wurtzite magnesium telluride; r²SCAN+rVV10; spontaneous polarization 43.8 μC/cm²; upper-bound estimate of the polarization reversal barrier E$_{b}$ 85.2 meV per atom; upper bound on the polar well depth 85.2 meV per atom; ideal polarisation reversal field (upper limit) 25.1 MV/cm; energy of the nonpolar reference structure relative to the polar phase 85.2 meV per atom
monoclinic CsMgCl$_{3}$·6H$_{2}$O (space group C2/c, no. 15); r2SCAN meta-GGA; spontaneous polarization 0.0 μC/cm²